* La6Ir3Ag (P2_1/m, No. 11): r2SCAN elastic constant (C46) 0.7 GPa
* Zn2(SeO3)F2 (Pnma, No. 62): r2SCAN elastic constant (C44) 37.7 GPa, elastic constant (C55) 36.9 GPa, elastic constant (C66) 47.4 GPa
* zinc hexafluorogermanate (R-3, No. 148): r2SCAN elastic constant (C11) 69.6 GPa, elastic constant (C12) -7.7 GPa, elastic constant (C13) 32.7 GPa, elastic constant (C33) 111 GPa, elastic constant (C44) 51.8 GPa, elastic constant (C14) -21.6 GPa
* LaAg7Al5 (Imm2, No. 44): r2SCAN elastic constant (C44) 36.6 GPa, elastic constant (C55) 27.1 GPa, elastic constant (C66) 29.3 GPa
* MgRu4Sb12 (Im-3, No. 204): r2SCAN elastic constant (C11) 155 GPa, elastic constant (C12) 70.1 GPa, elastic constant (C44) 24.0 GPa
* Rb2NaCoF6 (Immm): r²SCAN+U elastic constant (C44) 27.8 GPa, elastic constant (C55) 26.5 GPa, elastic constant (C66) 10.2 GPa
* CaYPd6 (P4/mmm, No. 123): r2SCAN elastic constant (C11) 147 GPa, elastic constant (C12) 108 GPa, elastic constant (C13) 106 GPa, elastic constant (C33) 146 GPa, elastic constant (C44) 61.4 GPa, elastic constant (C66) 60.9 GPa
* FeRh5Pt4 (P4/mmm, No. 123): r2SCAN elastic constant (C11) 412 GPa, elastic constant (C12) 155 GPa, elastic constant (C13) 213 GPa, elastic constant (C33) 362 GPa, elastic constant (C44) 129 GPa, elastic constant (C66) 81.1 GPa